Simulation summary

In$_2$CrCl$_4$ in No. 139; r2SCAN+U+rVV10; volume per atom: 27 Å³/atom
NbW2Si6 in I4/mmm; r2SCAN meta-GGA; volume per atom: 14 Å³/atom
Sr$_2$ZrO$_4$ in No. 61; r2SCAN meta-GGA; volume per atom: 15 Å³/atom
V2CrGa in Ama2; r2SCAN meta-GGA; volume per atom: 14 Å³/atom
V$_3$Mn$_2$Co in No. 123; r2SCAN meta-GGA; volume per atom: 13 Å³/atom
Ba$_3$Ga$_4$Ge$_2$ in No. 12, +1.5% isotropic strain within the (001) plane; MACE-MPA-0 (machine-learned potential); volume per atom: 29 Å³/atom
CsSrHg4 in P6/mmm; r2SCAN meta-GGA; volume per atom: 35 Å³/atom
Zn$_4$Ga$_4$Al$_3$ in No. 2; r2SCAN meta-GGA; volume per atom: 17 Å³/atom